{"formula": "trigonal NaW3O9", "sg": "P-3m1, No. 164", "xc": "r2SCAN meta-GGA", "unit cell volume [Å³]": 167.2, "number of atoms in the cell": 13}
{"formula": "Pb3(B3O7)(NO3)", "sg": "Pnma", "xc": "RPBE", "remark": "it relaxed far from the starting structure", "unit cell volume (68 atoms) [Å³]": 1070}